First-principles data

Compound	Space group	Case	Functional	Remark	Computed band gap [eV]	lab value
Y2S3	Fddd	+2% biaxial strain in the (001) plane, other dimensions held	r2SCAN-L	-	2.1	unstrained Y2S3 (monoclinic, P21/m): band gap 2.58 eV
Ir1 Nb6 Sb1	Pm-3, #200	-	r2SCAN	-	0.0	-
Mo1 Si2 Zr3	Fmm2, #42	-	PBEsol	-	0.0	-
In1 N3 Sc2	I4/mmm, #139	-	GW (G₀W₀@HSE06)	-	1.6	-
Mn1 N1 Zn1	Cm, #8	-	HSE06	-	0.0	-
Mg4 S4 Se1 Zn1	R3m, #160	-	HSE06	-	3.2	-
Cd3 Se7 Zn4	R3m, #160	(0001)-plane biaxial strain: +2%	HSE06	-	1.7	-
Br1 F3 K4	Pmmm, #47	-	HSE06	-	5.8	-
Br5 Ca1 Ge1 K1	C2/c, #15	-	r2SCAN+rVV10	-	3.5	-
Cd1 S4 W1	I4_1/a, #88	-	PBEsol	doubtful: it relaxed to a cell whose proportions differ from the given one's by over 8%	0.2	-
C3 Lu2 N6	C2/m, #12	-	PBEsol	-	2.3	-
Tl2CuHgBr6	C2/m	-	r2SCAN+U+rVV10	-	0.9	-